orthorhombic Hg3CdMgSe5 (space group Imm2, no. 44); r²SCAN; volume of the conventional unit cell: 574.4 Å³; number of formula units Z: 2